{"formula": "orthorhombic YAgTeSe", "sg": "Cmm2, No. 35", "xc": "r2SCAN+rVV10", "isochoric heat capacity (50 K) [J/(mol K)]": 50.0, "isochoric heat capacity (100 K) [J/(mol K)]": 80.0, "isochoric heat capacity (200 K) [J/(mol K)]": 94.0, "isochoric heat capacity (298 K) [J/(mol K)]": 97.2, "isochoric heat capacity (600 K) [J/(mol K)]": 99.2, "isochoric heat capacity (1000 K) [J/(mol K)]": 99.6}
{"formula": "orthorhombic BaSn", "sg": "Cmcm, No. 63", "xc": "DFT-r2SCAN", "isochoric heat capacity (50 K) [J/(mol K)]": 31.8, "isochoric heat capacity (100 K) [J/(mol K)]": 44.0, "isochoric heat capacity (200 K) [J/(mol K)]": 48.2, "isochoric heat capacity (298 K) [J/(mol K)]": 49.2, "isochoric heat capacity (600 K) [J/(mol K)]": 49.8, "isochoric heat capacity (1000 K) [J/(mol K)]": 49.8}
{"formula": "monoclinic KSmP2S6", "sg": "P21, No. 4", "xc": "DFT-r2SCAN", "isochoric heat capacity (50 K) [J/(mol K)]": 62, "isochoric heat capacity (100 K) [J/(mol K)]": 127, "isochoric heat capacity (200 K) [J/(mol K)]": 188, "isochoric heat capacity (298 K) [J/(mol K)]": 215, "isochoric heat capacity (600 K) [J/(mol K)]": 239, "isochoric heat capacity (1000 K) [J/(mol K)]": 246}
{"formula": "SrRu2P2", "sg": "I4/mmm", "xc": "DFT-r2SCAN", "isochoric heat capacity (50 K) [J/(mol K)]": 27.5, "isochoric heat capacity (100 K) [J/(mol K)]": 61.0, "isochoric heat capacity (200 K) [J/(mol K)]": 97.0, "isochoric heat capacity (298 K) [J/(mol K)]": 110.5, "isochoric heat capacity (600 K) [J/(mol K)]": 121.0, "isochoric heat capacity (1000 K) [J/(mol K)]": 123.5}
{"formula": "monoclinic K4Fe2O5", "sg": "P21/c, No. 14", "xc": "r2SCAN+U", "isochoric heat capacity (50 K) [J/(mol K)]": 55, "isochoric heat capacity (100 K) [J/(mol K)]": 129, "isochoric heat capacity (200 K) [J/(mol K)]": 202, "isochoric heat capacity (298 K) [J/(mol K)]": 233, "isochoric heat capacity (600 K) [J/(mol K)]": 262, "isochoric heat capacity (1000 K) [J/(mol K)]": 270}
{"formula": "cubic Cs2NaTlF6", "sg": "Fm-3m, No. 225", "xc": "DFT-r2SCAN", "isochoric heat capacity (50 K) [J/(mol K)]": 87, "isochoric heat capacity (100 K) [J/(mol K)]": 157, "isochoric heat capacity (200 K) [J/(mol K)]": 212, "isochoric heat capacity (298 K) [J/(mol K)]": 230, "isochoric heat capacity (600 K) [J/(mol K)]": 244, "isochoric heat capacity (1000 K) [J/(mol K)]": 248}
{"formula": "orthorhombic RbLiLa2Se4", "sg": "Cmcm, No. 63", "xc": "r2SCAN+rVV10", "isochoric heat capacity (50 K) [J/(mol K)]": 85.6, "isochoric heat capacity (100 K) [J/(mol K)]": 144.8, "isochoric heat capacity (200 K) [J/(mol K)]": 180.0, "isochoric heat capacity (298 K) [J/(mol K)]": 189.6, "isochoric heat capacity (600 K) [J/(mol K)]": 196.8, "isochoric heat capacity (1000 K) [J/(mol K)]": 198.4}
{"formula": "monoclinic LiGa(NH2)4", "sg": "P21, No. 4", "xc": "r2SCAN+rVV10", "isochoric heat capacity (50 K) [J/(mol K)]": 31, "isochoric heat capacity (100 K) [J/(mol K)]": 69, "isochoric heat capacity (200 K) [J/(mol K)]": 130, "isochoric heat capacity (298 K) [J/(mol K)]": 172, "isochoric heat capacity (600 K) [J/(mol K)]": 235, "isochoric heat capacity (1000 K) [J/(mol K)]": 273}
{"formula": "cubic CuAl5Se8", "sg": "F-43m, No. 216", "xc": "DFT-r2SCAN", "isochoric heat capacity (50 K) [J/(mol K)]": 83, "isochoric heat capacity (100 K) [J/(mol K)]": 196, "isochoric heat capacity (200 K) [J/(mol K)]": 291, "isochoric heat capacity (298 K) [J/(mol K)]": 321, "isochoric heat capacity (600 K) [J/(mol K)]": 342, "isochoric heat capacity (1000 K) [J/(mol K)]": 346}
{"formula": "tetragonal CsPb2Cl5", "xc": "r2SCAN+rVV10", "isochoric heat capacity (50 K) [J/(mol K)]": 100.8, "isochoric heat capacity (100 K) [J/(mol K)]": 158.4, "isochoric heat capacity (200 K) [J/(mol K)]": 187.2, "isochoric heat capacity (298 K) [J/(mol K)]": 193.6, "isochoric heat capacity (600 K) [J/(mol K)]": 198.4, "isochoric heat capacity (1000 K) [J/(mol K)]": 199.2}
{"formula": "tetragonal Ba2CaWO6", "sg": "I4/m, No. 87", "xc": "DFT-r2SCAN", "isochoric heat capacity (50 K) [J/(mol K)]": 54, "isochoric heat capacity (100 K) [J/(mol K)]": 109, "isochoric heat capacity (200 K) [J/(mol K)]": 172, "isochoric heat capacity (298 K) [J/(mol K)]": 204, "isochoric heat capacity (600 K) [J/(mol K)]": 235, "isochoric heat capacity (1000 K) [J/(mol K)]": 244}
{"formula": "Na3RuO4", "sg": "C2/m", "xc": "DFT-r2SCAN", "isochoric heat capacity (50 K) [J/(mol K)]": 20.0, "isochoric heat capacity (100 K) [J/(mol K)]": 64.8, "isochoric heat capacity (200 K) [J/(mol K)]": 129.6, "isochoric heat capacity (298 K) [J/(mol K)]": 160.0, "isochoric heat capacity (600 K) [J/(mol K)]": 188.0, "isochoric heat capacity (1000 K) [J/(mol K)]": 195.2}